Simulation summary

- hexagonal KNbS₂ (space group #194), (0001)-oriented surface, terminated by half a plane of K, with S beneath: DFT-r2SCAN outward displacement of the outermost K atoms relative to the slab centre -0.16 angstrom
- tetragonal Pd₂₁Ge₈ (space group #88), (100)-oriented surface, terminated by half a plane of Pd, with Pd and Pd beneath: DFT-r2SCAN outward displacement of the outermost Pd atoms relative to the slab centre -0.28 angstrom
- monoclinic W₃Al₈ (space group #12), (113)-oriented surface, W-terminated, with WAl₈ beneath: DFT-r2SCAN outward displacement of the outermost W atoms relative to the slab centre -0.54 angstrom
- tetragonal Sr₂SiO₃Cl₂ (space group #87), (110)-oriented surface, terminated by half a plane of Cl, with 2 O beneath: DFT-r2SCAN outward displacement of the outermost Cl atoms relative to the slab centre 0.09 angstrom
- MgFe2O4 (space group Imma), (001) surface, ending in half a plane of Fe2O4 over Fe: r²SCAN+U outward displacement of the outermost Fe atoms relative to the slab centre -0.57 angstrom, outward displacement of the outermost O atoms relative to the slab centre 0.16 angstrom
- Sc3AgN (space group I4/mcm), (101) surface, ending in half a plane of ScAg over Sc: DFT-r2SCAN outward displacement of the outermost Sc atoms relative to the slab centre -0.30 angstrom, outward displacement of the outermost Ag atoms relative to the slab centre -0.13 angstrom
- rhombohedral PdGeF₆ (space group #148), (0001)-oriented surface, terminated by half a plane of Pd, with 3 F beneath: DFT-r2SCAN outward displacement of the outermost Pd atoms relative to the slab centre -1.14 angstrom
- monoclinic La₃Si₃Cl₂ (space group #12), (100)-oriented surface, Cl-terminated, with Cl beneath: r²SCAN+rVV10 outward displacement of the outermost Cl atoms relative to the slab centre -0.28 angstrom
- Ba2SrBN3 (space group P4/mmm), (101) surface, ending in half a plane of Sr over Ba: DFT-r2SCAN (remark: The ionisation energy lies outside the usual range, so it may be wrong) outward displacement of the outermost Sr atoms relative to the slab centre -0.52 angstrom
- orthorhombic La₅Si₂P₂ (space group #64), (001)-oriented surface, terminated by 2 La, with Si beneath: r²SCAN+rVV10 outward displacement of the outermost La atoms relative to the slab centre -0.21 angstrom
- rhombohedral MnZr(BO₃)₂ (space group #148), (101̄4)-oriented surface, O-terminated, with O and MnZrB₂O₂ beneath: r²SCAN+U outward displacement of the outermost O atoms relative to the slab centre -0.12 angstrom
- orthorhombic Sc₂Zn₃ (space group #63), (010)-oriented surface, Sc-terminated, with Zn beneath: DFT-r2SCAN outward displacement of the outermost Sc atoms relative to the slab centre -0.12 angstrom
- cubic BaF2 (space group Fm-3m), (331) surface, ending in F over Ba: DFT-r2SCAN outward displacement of the outermost F atoms relative to the slab centre -0.07 angstrom
- Ti3O3N2 (space group Cmcm), (110) surface, ending in 2 N over O: DFT-r2SCAN outward displacement of the outermost N atoms relative to the slab centre -0.03 angstrom
- orthorhombic PtSn₄ (space group #68), (010)-oriented surface, terminated by 2 Sn, with Pt beneath: DFT-r2SCAN outward displacement of the outermost Sn atoms relative to the slab centre -0.07 angstrom
- L21 Ni₂HfGa, (110)-oriented surface, Ni₂HfGa-terminated, with Ni₂HfGa beneath: DFT-r2SCAN outward displacement of the outermost Ni atoms relative to the slab centre -0.11 angstrom, outward displacement of the outermost Hf atoms relative to the slab centre 0.12 angstrom, outward displacement of the outermost Ga atoms relative to the slab centre -0.01 angstrom
- orthorhombic K₂NaAlP₂ (space group #72), (101)-oriented surface, P-terminated, with K₂NaAl beneath: r²SCAN+rVV10 outward displacement of the outermost P atoms relative to the slab centre -0.11 angstrom
- xenotime-type lutetium arsenate, (101)-oriented surface, Lu-terminated, with 2 O beneath: DFT-r2SCAN outward displacement of the outermost Lu atoms relative to the slab centre -0.35 angstrom
- Sr3Pt4Si2 (space group C2/m), (100) surface, ending in half a plane of Sr over Sr and PtSi: DFT-r2SCAN outward displacement of the outermost Sr atoms relative to the slab centre -0.27 angstrom
- SrAgP (space group P63/mmc), (10-12) surface, ending in AgP over 2 Sr: DFT-r2SCAN outward displacement of the outermost Ag atoms relative to the slab centre -0.10 angstrom, outward displacement of the outermost P atoms relative to the slab centre -0.23 angstrom
- BaLu2O4 (space group Pnma), (101) surface, ending in Lu over BaO: DFT-r2SCAN outward displacement of the outermost Lu atoms relative to the slab centre -0.03 angstrom
- tetragonal Co₅Ni₄ (space group #139), (100)-oriented surface, Co₂Ni-terminated, with CoNi₂ beneath: DFT-r2SCAN outward displacement of the outermost Co atoms relative to the slab centre -0.13 angstrom, outward displacement of the outermost Ni atoms relative to the slab centre -0.07 angstrom
- Mg2NiO3 (space group Immm), (103) surface, ending in Mg2NiO3 over Mg2NiO3: r²SCAN+U outward displacement of the outermost Mg atoms relative to the slab centre -0.02 angstrom, outward displacement of the outermost O atoms relative to the slab centre 0.02 angstrom, outward displacement of the outermost Ni atoms relative to the slab centre -0.04 angstrom
- tetragonal LaRuSi (space group #129), (001)-oriented surface, La-terminated, with Si beneath: DFT-r2SCAN outward displacement of the outermost La atoms relative to the slab centre -0.09 angstrom
- monoclinic Sr₂SnSbAs (space group #11), (001)-oriented surface, SrSb-terminated, with Sn beneath: r²SCAN+rVV10 outward displacement of the outermost Sr atoms relative to the slab centre -0.18 angstrom, outward displacement of the outermost Sb atoms relative to the slab centre 0.12 angstrom
- triclinic AgP₁₅ (space group #2), (11̄0)-oriented surface, P-terminated, with 2 P, 2 P, P and P beneath: r²SCAN+rVV10 outward displacement of the outermost P atoms relative to the slab centre 0.14 angstrom
- A15 Nb₃Sb, (110)-oriented surface, terminated by half a plane of Sb, with Nb beneath: DFT-r2SCAN outward displacement of the outermost Sb atoms relative to the slab centre -0.04 angstrom